Calculated properties

InUCl6 (R-3)
functional: r2SCAN+U
abs(CQ) for Cl: 11.9 MHz
highest ν_NQR(Cl): 6.09 MHz

LaCoB3O7 (#67), calculated at 600 K
functional: r2SCAN+U
κ_lat (a axis): 5.6 W/mK
LTC along the b-axis: 6.5 W/mK
c-axis lattice thermal conductivity: 4.4 W/mK

PdBi4 (#125)
functional: r2SCAN+rVV10
ρλ along the worst axis: 16.5 ×10⁻¹⁶ Ω m²

Sc2NiRhAl4 (#38)
functional: DFT (r2SCAN)
D(EF): 0.57 per eV per atom

YNi4As (#65)
functional: DFT (r2SCAN)
ΔEf: -0.5 eV/atom

Y4AgZn3 (#123)
functional: DFT (r2SCAN)
minimum yttrium–zinc bond distance d_min: 3.08 Å
minimum yttrium–silver bond distance d_min: 3.14 Å

ordered K0.5Na0.5I (#166)
functional: r2SCAN+rVV10
minimum sodium–iodine bond distance d_min: 3.24 Å
minimum potassium–iodine bond distance d_min: 3.46 Å

Hf6As2S (#12)
functional: DFT (r2SCAN)
optical reflectivity R at 450 nm: 48 %
optical reflectivity R at 550 nm: 50 %
optical reflectivity R at 633 nm: 52 %
optical reflectivity R at 650 nm: 52 %

Pnma GeS(001) covered by P4/nmm CaHBr(001)
functional: r2SCAN+rVV10
ideal work of separation: 0.12 J m⁻²
d_min (film–substrate): 3.55 Å
potential step due to the interface dipole: -0.03 eV

zinc sulphide (#156)
functional: r2SCAN shifted to the HSE06 gap
static refractive index n(0): 2.28
high-frequency dielectric constant ε∞: 5.21
RI at 589 nm: 2.37
birefringence Δn at long wavelengths: 0.005
birefringence value (Δn) at λ = 589 nm: 0.006
Abbe no.: 20
measured: ZnS (phase not stated): refractive index = 2.4 (Ag-activated); ZnS (wurtzite, P63mc): size of the birefringence = 0.004 (single crystal, at 1400 nm); ZnS (zincblende, F-43m): electronic permittivity = 5.105 (polycrystal, CVD multispectral grade, high-frequency limit)

Mn2Pd3Pt3 (#47)
functional: DFT (r2SCAN)
D(EF): 0.87 per eV per atom

BaSn3Te4 (#65)
functional: HSE06 with spin–orbit coupling
Seebeck coefficient Sa of the undoped material at 300 K: -173 μV K⁻¹
Seebeck coefficient Sa of the undoped material at 600 K: -57 μV K⁻¹
Seebeck coefficient Sa of the undoped material at 900 K: -94 μV K⁻¹
Seebeck coefficient along b at zero doping and T = 300 K: 24 μV K⁻¹
Seebeck coefficient along b at zero doping and T = 600 K: -52 μV K⁻¹
Seebeck coefficient along b at zero doping and T = 900 K: -138 μV K⁻¹

KH4F5 (I41/a), interstitial K, in the growth that favours it most
functional: r2SCAN with HSE06 band edges
remark: further charges may be stable
defect formation energy at the valence band maximum (q = +1): -3.91 eV

KBaHgAs (#216)
functional: r2SCAN+rVV10
calculated lowest direct bandgap: 1.32 eV
calculated Eg (with SOC): 0.85 eV

ZnUSbO6 (#163)
functional: hybrid DFT (HSE06)
calculated lowest direct bandgap: 3.58 eV

Ir4CuB3 (#47)
functional: DFT (r2SCAN)
imaginary part of the dielectric constant due to interband transitions at 0.5 eV: 43
imaginary part of the dielectric constant due to interband transitions at 0.75 eV: 29
imaginary part of the dielectric constant due to interband transitions at 1 eV: 23
imaginary part of the dielectric constant due to interband transitions at 1.25 eV: 17
imaginary part of the dielectric constant due to interband transitions at 1.5 eV: 17
imaginary part of the dielectric constant due to interband transitions at 2 eV: 15

TiMn2C (#129)
functional: DFT (r2SCAN)
average Bader charge of Ti: 1.71 e
average Bader charge of Mn: 0.08 e
average Bader charge of C: -1.86 e

Au3TaS4 (P-43m)
functional: DFT (PBEsol)
remark: without LO-TO splitting
highest Γ-point phonon frequency: 379 cm⁻¹

LaGaOSe2 (#29), calculated at 600 K
functional: DFT (r2SCAN)
100 × F_cubic/F_harmonic at classical thermal displacements: 24
four-phonon scattering as a percentage of all scattering of heat-carrying phonons: 11
percent of lattice heat conduction due to interband phonon tunneling: 11

1L-PdSe2 supported on Pb(110)
functional: r2SCAN+rVV10
unrelaxed W_sep: 0.524 J m⁻²
interfacial separation d_int: 2.596 Å
contact work function: 3.784 eV
vacuum level (VL) shift due to the added sheet: 0.682 eV

PdPt3Sb2 (#12)
functional: DFT (r2SCAN)
imaginary part of the dielectric constant due to interband transitions at 3 eV: 13
imaginary part of the dielectric constant due to interband transitions at 5 eV: 9.0

Re4IrN (#187)
functional: DFT (r2SCAN)
calculated band gap: 0.0 eV

Sc11Ge10 (#139)
functional: DFT (r2SCAN)
elastic constant C11: 165 GPa
elastic constant C12: 68.8 GPa
elastic constant C13: 52.6 GPa
elastic constant C33: 149 GPa
elastic constant C44: 57.8 GPa
elastic constant C66: 70.0 GPa

K(110)/Sn-ended orthorhombic perovskite-structured CaSnO3(010)
functional: r2SCAN+rVV10
remark: this method failed its lab check
ideal work of separation: 1.26 J m⁻²
min(W_sep, 2γ_metal): 0.26 J m⁻²
contact angle: 0 °